Computed values

Crystal  Symmetry  Method  Result
CePdAs2  P4/nmm, tetragonal  HSE  unit cell volume 155.4 Å³; number of formula units Z 2; volume per atom 19.42 Å³
ScAuIn  P-6m2, hexagonal  MACE-MPA-0 (machine-learned potential)  cell volume 63.03 Å³; number of formula units Z 1; volume per atom 21.01 Å³
Ag2Zn  I4/mmm, tetragonal  HSE12s  volume of the unit cell 100.7 Å³; number of atoms in the cell 6
VFeIr2  Pmmm, orthorhombic  SevenNet-0 (machine-learned potential)  volume of the conventional unit cell 54.36 Å³; number of atoms in the cell 4; volume per atom 13.59 Å³
Ti2Fe3Al  P4/mmm, tetragonal  WC  conventional cell volume 73.24 Å³; number of formula units Z 1
spinel CdGa2O4  Fd-3m  GFN1-xTB (tight binding)  volume of the conventional unit cell 688.0 Å³; number of formula units Z 8
Ca2MgPd2  C2/m, monoclinic  HSE  volume of the unit cell (Z = 2) 230.6 Å³
TaWAu8  Cmmm, orthorhombic  GGA-PBEsol  unit cell volume 335.8 Å³; number of atoms in the cell 20